Ti4N5 (I4/m) by r2SCAN meta-GGA (remark: −1.32 eV on another face) -> r²SCAN adsorption energy of Cl -0.99 eV